Simulation summary

Task: estimate the r2SCAN result for Fe2NiPt (space group Pmmm).
Answer: perceptual lightness L* 83, CIELAB red-green coordinate a* -2, colour coordinate b* 3 and CIELAB chroma 4

Task: estimate the r2SCAN result for BiAgLaO (space group P4/nmm, no. 129).
Answer: perceptual lightness L* 54, CIELAB red-green coordinate a* 8, colour coordinate b* -23 and CIELAB chroma 24

Q: What does r2SCAN give for AuRhTaTi (space group P4mm, no. 99)?
A: The perceptual lightness L* is 78, the CIELAB red-green coordinate a* is -2, the colour coordinate b* is 0.00 and the CIELAB chroma is 2.

Task: estimate the r2SCAN result for In3AgMg4 (space group P4/mmm, no. 123).
Answer: perceptual lightness L* 94, CIELAB red-green coordinate a* 0.00, colour coordinate b* 5 and CIELAB chroma 5

Task: estimate the r2SCAN result for AlY (space group Cmcm, no. 63).
Answer: perceptual lightness L* 72, CIELAB red-green coordinate a* 2, colour coordinate b* 3 and CIELAB chroma 4

Q: What does r2SCAN give for Ni5LaGe2 (space group Immm, no. 71)?
A: The perceptual lightness L* is 79, the CIELAB red-green coordinate a* is 1, the colour coordinate b* is 8 and the CIELAB chroma is 8.

Q: What does r2SCAN give for Al2CuRu (space group Cmme, no. 67)?
A: The perceptual lightness L* is 71, the CIELAB red-green coordinate a* is 0.00, the colour coordinate b* is 0.00 and the CIELAB chroma is 0.00.

Task: estimate the r2SCAN result for Zn11RhSc (space group C2/m, no. 12).
Answer: perceptual lightness L* 79, CIELAB red-green coordinate a* 3, colour coordinate b* 1 and CIELAB chroma 3

Q: What does r2SCAN give for Rh2Zr2Hf3 (space group C2/m, no. 12)?
A: The perceptual lightness L* is 78, the CIELAB red-green coordinate a* is -1, the colour coordinate b* is 3 and the CIELAB chroma is 3.

Task: estimate the r2SCAN result for Cu9LaCa2 (space group R-3m, no. 166).
Answer: perceptual lightness L* 82, CIELAB red-green coordinate a* 2, colour coordinate b* 7 and CIELAB chroma 8

Q: What does r2SCAN+rVV10 give for Th5NiSe4 (space group I4/m, no. 87)?
A: The perceptual lightness L* is 72, the CIELAB red-green coordinate a* is 7, the colour coordinate b* is 21 and the CIELAB chroma is 22.

Task: estimate the r2SCAN result for Rh8LaSr3 (space group R3m, no. 160).
Answer: perceptual lightness L* 84, CIELAB red-green coordinate a* 2, colour coordinate b* 16 and CIELAB chroma 16